Calculated properties

r2SCAN run on La2FeAl4Ge2 [No. 139] finished: electric field gradient (EFG) V_zz at lanthanum nuclei = 4.82 ×10²¹ V/m², η_Q(La) = 0.07, La quadrupolar coupling constant C_Q (absolute value) = 24.0 MHz, highest zero-field quadrupole resonance frequency of the La nuclei = 5.15 MHz, electric field gradient (EFG) V_zz at iron nuclei = 3.48 ×10²¹ V/m², η_Q(Fe) = 0.03